[r2SCAN] Ag₄O in P-43m: magnetic moment per formula unit = 0.00 μB